ordered MgGe0.5Si0.5N2 [Pmn21, no. 31], at 600 K by r2SCAN → third- to second-order force ratio F3/F2 in percent at classical thermal displacements 18, percentage share of four-phonon interactions in the scattering of heat-conducting phonons 4, percentage of lattice thermal conductivity from wave-like tunnelling 2
BaTiGe2O7 [C2], at 300 K by r2SCAN → third- to second-order force ratio F3/F2 in percent at classical thermal displacements 15, percentage share of four-phonon interactions in the scattering of heat-conducting phonons 9, percentage of lattice thermal conductivity from wave-like tunnelling 12
CsFe(SO4)2 [P-3, no. 147], at 300 K by r2SCAN+U → third- to second-order force ratio F3/F2 in percent at classical thermal displacements 14
K2LiCoH6 [P-3m1], at 300 K by r2SCAN → third- to second-order force ratio F3/F2 in percent at classical thermal displacements 20, percentage of lattice thermal conductivity from wave-like tunnelling 2
BaCuScS3 [Cmcm], at 300 K by r2SCAN → third- to second-order force ratio F3/F2 in percent at classical thermal displacements 21, percentage share of four-phonon interactions in the scattering of heat-conducting phonons 9, percentage of lattice thermal conductivity from wave-like tunnelling 6
Ba3AlSb3 [Cmce, no. 64], at 300 K by r2SCAN+rVV10 → third- to second-order force ratio F3/F2 in percent at classical thermal displacements 21, percentage share of four-phonon interactions in the scattering of heat-conducting phonons 7, percentage of lattice thermal conductivity from wave-like tunnelling 11
Ho2HgO4 [C2/m, no. 12], at 300 K by r2SCAN → third- to second-order force ratio F3/F2 in percent at classical thermal displacements 16, percentage share of four-phonon interactions in the scattering of heat-conducting phonons 8, percentage of lattice thermal conductivity from wave-like tunnelling 6
ilmenite-type magnesium metastannate [R-3, no. 148], at 300 K by r2SCAN → third- to second-order force ratio F3/F2 in percent at classical thermal displacements 14, percentage share of four-phonon interactions in the scattering of heat-conducting phonons 3, percentage of lattice thermal conductivity from wave-like tunnelling 2
SrCaZnBi2 [Cmc21, no. 36], at 300 K by r2SCAN+rVV10 → third- to second-order force ratio F3/F2 in percent at classical thermal displacements 21, percentage share of four-phonon interactions in the scattering of heat-conducting phonons 11, percentage of lattice thermal conductivity from wave-like tunnelling 7
Ga2Te3 [I41md], at 300 K by r2SCAN+rVV10 → third- to second-order force ratio F3/F2 in percent at classical thermal displacements 20, percentage share of four-phonon interactions in the scattering of heat-conducting phonons 21, percentage of lattice thermal conductivity from wave-like tunnelling 6
Sr3AlAs3 [Cmce], at 600 K by r2SCAN+rVV10 → third- to second-order force ratio F3/F2 in percent at classical thermal displacements 27, percentage share of four-phonon interactions in the scattering of heat-conducting phonons 11, percentage of lattice thermal conductivity from wave-like tunnelling 26
Cu2BeSiTe4 [I-42m, no. 121], at 300 K by r2SCAN+rVV10 → third- to second-order force ratio F3/F2 in percent at classical thermal displacements 19, percentage share of four-phonon interactions in the scattering of heat-conducting phonons 14, percentage of lattice thermal conductivity from wave-like tunnelling 1